Simulation summary

At the r2SCAN meta-GGA level, the (10-12) surface of Nb4Mn6BeZn in P-3m1 shows a specific surface energy of 2.40 J/m2.